Calculations on CuAlTeSe in Cc with DFT-r2SCAN yield an average linear TEC at T = 200 K of 8.9 10⁻⁶/K, an average linear TEC at T = 300 K of 9.8 10⁻⁶/K, an average linear TEC at T = 400 K of 10.2 10⁻⁶/K, an average linear TEC at T = 500 K of 10.4 10⁻⁶/K, an average linear TEC at T = 700 K of 10.6 10⁻⁶/K and an average linear TEC at T = 1000 K of 10.6 10⁻⁶/K.